NbSnAs in P4/nmm, no. 129 was studied in vdW-DF-C09, where its unit cell volume (Z = 2) equals 119.5 Å³.
Within DFT-r2SCAN, α′-NaV₂O₅ is found to have a unit cell volume (16 atoms) of 194.2 Å³.